First-principles data

SrLaAuSi3 (space group Fmmm, #69) was studied in r2SCAN, where its energy above the convex hull equals 0.0 meV per atom, its cohesive energy per atom equals 4.66 eV atom⁻¹, its density of states at the Fermi energy equals 0.42 per eV per atom, its unrenormalised electronic heat capacity coefficient equals 5.94 mJ/(mol K²), its ρ_calc equals 6.14 g cm⁻³ and its DFT+SOC formation energy equals -0.812 eV atom⁻¹. Within r²SCAN+rVV10, amorphous Sb25Ge21Se54 (remark: a learned potential made the glass) is found to have a phonon contribution to the entropy at room temperature of 5.14 k_B per atom and a zero-point vibrational energy of 24.3 meV per atom. HfCuSiAs (space group P4/nmm, #129) was studied in r2SCAN, where its molar heat capacity at constant volume at 50 K equals 24.0 J/(mol K), its molar heat capacity at constant volume at 100 K equals 57.6 J/(mol K), its molar heat capacity at constant volume at 200 K equals 84.4 J/(mol K), its molar heat capacity at constant volume at 298 K equals 92.4 J/(mol K), its molar heat capacity at constant volume at 600 K equals 98.0 J/(mol K) and its molar heat capacity at constant volume at 1000 K equals 99.2 J/(mol K). Within r2SCAN, Rb2NaCu2F7 (space group I4/mmm) is found to have an energy above the convex hull of 73 meV per atom, a cohesive energy per atom of 3.78 eV atom⁻¹, a density of states at the Fermi energy of 0.15 per eV per atom, an unrenormalised electronic heat capacity coefficient of 4.3 mJ/(mol K²) and a ρ_calc of 4.30 g cm⁻³. Within r²SCAN, harmonic, at constant volume, Sr2PdGe (space group Amm2) is found to have a harmonic heat capacity CV at 298 K (r2SCAN) of 97.2 J/(mol K). amorphous Si70Al30 oxynitride with 67% N was studied in r²SCAN+rVV10 (remark: a learned potential made the glass), where its phonon contribution to the entropy at room temperature equals 1.36 k_B per atom and its zero-point vibrational energy equals 105 meV per atom. Within r2SCAN, ScZrZn2Ga2 (space group P-3m1, #164) is found to have an energy above the convex hull of 22 meV per atom, a cohesive energy per atom of 3.62 eV atom⁻¹, a density of states at the Fermi energy of 0.39 per eV per atom, an unrenormalised electronic heat capacity coefficient of 5.58 mJ/(mol K²) and a ρ_calc of 6.57 g cm⁻³. Within r2SCAN, V3Cr3Si2 (space group Pmm2) is found to have an energy above the convex hull of 10 meV per atom, a cohesive energy per atom of 4.61 eV atom⁻¹, a density of states at the Fermi energy of 0.41 per eV per atom, an unrenormalised electronic heat capacity coefficient of 7.76 mJ/(mol K²) and a ρ_calc of 6.31 g cm⁻³. Na6AgF12 (space group R-3, #148) was studied in r2SCAN, where its energy above the convex hull equals 44 meV per atom, its cohesive energy per atom equals 3.16 eV atom⁻¹, its density of states at the Fermi energy equals 0.13 per eV per atom, its unrenormalised electronic heat capacity coefficient equals 5.9 mJ/(mol K²) and its ρ_calc equals 3.01 g cm⁻³. Within r2SCAN, CaZnGa (space group C2/m, #12) is found to have an energy above the convex hull of 8 meV per atom, a cohesive energy per atom of 2.61 eV atom⁻¹, a density of states at the Fermi energy of 0.38 per eV per atom, an unrenormalised electronic heat capacity coefficient of 2.70 mJ/(mol K²) and a ρ_calc of 4.68 g cm⁻³. Within r²SCAN+DMFT at 600 K with a fixed double counting, Ti3OsIr (space group I4mm, #107) (double counting: fixed, bands: r2scan, kelvin: 600) is found to have a minimum of the magnetic-ion character at the VBM and at the CBM (DMFT, 0 if gapless or if the gap is set by a wide band) of 0.00 % and an electronic heat capacity coefficient by DMFT of 4.5 mJ/(mol K²). Within PBEsol+DMFT, W2VSe4Te2 (space group P3m1, #156) is found to have an electronic specific heat coefficient Cel/T of 25.515 mJ/(mol K²). Within r2SCAN, Ce2Ni3CuSi4 (space group P-4m2, #115) is found to have an energy above the convex hull of 3 meV per atom, a cohesive energy per atom of 5.22 eV atom⁻¹, a density of states at the Fermi energy of 0.60 per eV per atom, an unrenormalised electronic heat capacity coefficient of 14.1 mJ/(mol K²) and a ρ_calc of 6.80 g cm⁻³. Within PET-OMAD-S (machine-learned potential), Mg2NiAg (space group Fm-3m, #225) is found to have a frequency of the lowest Γ-point optical mode (negative values denote imaginary frequencies) of 105.3 cm-1, a directionally averaged linear coefficient of thermal expansion (CTE) at room temperature of 19.15 ×10⁻⁶ K⁻¹, a heat-capacity-weighted average of the mode Grüneisen parameters at room temperature of 1.855, a constant-pressure heat capacity at room temperature of 95.96 J/(mol K) and an entropy (298.15 K) of 134.44 J/(mol K). Within PBEsol+DMFT, NbNi2 (space group Fd-3m) (+1.6% biaxial strain in the (001) plane) is found to have an electronic specific heat coefficient Cel/T of 16.935 mJ/(mol K²). Within r2SCAN, Zr3Al (space group Pm-3n, #223) is found to have an energy above the convex hull of 53 meV per atom, a cohesive energy per atom of 5.42 eV atom⁻¹, a density of states at the Fermi energy of 0.92 per eV per atom, an unrenormalised electronic heat capacity coefficient of 8.64 mJ/(mol K²) and a ρ_calc of 5.86 g cm⁻³. Experiment gives Zr3Al (Pm-3m) a density of 5.971 g/cm³ (X-ray density). Within r²SCAN+DMFT at 600 K with a fixed double counting, Ti4Ge3Si (space group P21/m) is found to have a minimum of the magnetic-ion character at the VBM and at the CBM (DMFT, 0 if gapless or if the gap is set by a wide band) of 0.00 % and an electronic heat capacity coefficient by DMFT of 4.72 mJ/(mol K²). BaMg (space group Pm-3m) was studied in PBEsol, where its directionally averaged linear coefficient of thermal expansion (CTE) at room temperature equals 17.39 ×10⁻⁶ K⁻¹, its heat-capacity-weighted average of the mode Grüneisen parameters at room temperature equals 0.884, its constant-pressure heat capacity at room temperature equals 50.86 J/(mol K) and its entropy (298.15 K) equals 97.70 J/(mol K). TiTa5Fe6 (space group Immm, #71) was studied in r2SCAN, where its energy above the convex hull equals 42 meV per atom, its cohesive energy per atom equals 6.12 eV atom⁻¹, its density of states at the Fermi energy equals 0.61 per eV per atom, its unrenormalised electronic heat capacity coefficient equals 17.4 mJ/(mol K²), its ρ_calc equals 12.57 g cm⁻³ and its DFT+SOC formation energy equals -0.088 eV atom⁻¹. HfCrIr6 (space group P4/mmm, #123) was studied in PBEsol+DMFT, where its electronic specific heat coefficient Cel/T equals 16.352 mJ/(mol K²). Within r2SCAN, PdZn2Al6 (space group Immm, #71) is found to have an energy above the convex hull of 0.0 meV per atom, a cohesive energy per atom of 3.41 eV atom⁻¹, a density of states at the Fermi energy of 0.26 per eV per atom, an unrenormalised electronic heat capacity coefficient of 5.40 mJ/(mol K²) and a ρ_calc of 4.30 g cm⁻³. Within r2SCAN, MoRh2 (space group Cmcm, #63) is found to have an energy above the convex hull of 0.0 meV per atom, a cohesive energy per atom of 5.76 eV atom⁻¹, a density of states at the Fermi energy of 0.67 per eV per atom, an unrenormalised electronic heat capacity coefficient of 4.71 mJ/(mol K²) and a ρ_calc of 11.78 g cm⁻³. Ti3Sn (space group Pm-3m, #221) was studied in PBEsol+DMFT, where its electronic specific heat coefficient Cel/T equals 18.304 mJ/(mol K²). The (100) surface of HfZrNb2Sn2 (space group I4mm, #107) (thickness t = 4.0 Å) was studied in PBEsol+DMFT, where its electronic specific heat coefficient Cel/T equals 19.980 mJ/(mol K²). Within r2SCAN, Au5Sn with 1 of 4 Sn atoms replaced by In is found to have a relative formation volume ΔVf/V_elements of -4.38 %, a formation enthalpy of -0.0445 eV/atom and a reaction energy for formation from competing phases of 0.0276 eV/atom. Within r²SCAN+rVV10, amorphous Ta84Zr16 oxide (remark: a learned potential made the glass) is found to have a phonon contribution to the entropy at room temperature of 2.43 k_B per atom and a zero-point vibrational energy of 71.4 meV per atom. Sc2Pd3Sn (space group P-3m1) was studied in r2SCAN, where its energy above the convex hull equals 10 meV per atom, its cohesive energy per atom equals 4.83 eV atom⁻¹, its density of states at the Fermi energy equals 0.48 per eV per atom, its unrenormalised electronic heat capacity coefficient equals 6.78 mJ/(mol K²), its ρ_calc equals 8.29 g cm⁻³ and its DFT+SOC formation energy equals -0.886 eV atom⁻¹. SrPdSi (space group P213) was studied in r2SCAN, where its energy above the convex hull equals 0.0 meV per atom, its cohesive energy per atom equals 4.33 eV atom⁻¹, its density of states at the Fermi energy equals 0.20 per eV per atom, its unrenormalised electronic heat capacity coefficient equals 1.41 mJ/(mol K²) and its ρ_calc equals 5.31 g cm⁻³. K3AuSn4 (space group Pmmn) was studied in r2SCAN, where its vibrational entropy at 50 K equals 88.8 J/(mol K), its vibrational entropy at 100 K equals 190.4 J/(mol K), its vibrational entropy at 200 K equals 316.8 J/(mol K), its vibrational entropy at 298 K equals 394.4 J/(mol K), its vibrational entropy at 600 K equals 532.0 J/(mol K) and its vibrational entropy at 1000 K equals 633.6 J/(mol K). Within r2SCAN, LuNi4B (space group P6/mmm, #191) is found to have an energy above the convex hull of 0.0 meV per atom, a cohesive energy per atom of 5.34 eV atom⁻¹, a density of states at the Fermi energy of 0.39 per eV per atom, an unrenormalised electronic heat capacity coefficient of 5.46 mJ/(mol K²) and a ρ_calc of 9.85 g cm⁻³. PdAs2S4 (space group P21/c) was studied in PET-MAD, harmonic, at constant volume, on a structure that the potential relaxed and DFT didn't, where its constant-volume heat capacity CV at 298 K (MLIP, harmonic approximation) equals 157.5 J/(mol K). Ba3NiSn2O9 (space group P-3m1) was studied in r²SCAN+U, where its molar heat capacity at constant volume at 50 K equals 58 J/(mol K), its molar heat capacity at constant volume at 100 K equals 162 J/(mol K), its molar heat capacity at constant volume at 200 K equals 274 J/(mol K), its molar heat capacity at constant volume at 298 K equals 320 J/(mol K), its molar heat capacity at constant volume at 600 K equals 358 J/(mol K) and its molar heat capacity at constant volume at 1000 K equals 368 J/(mol K).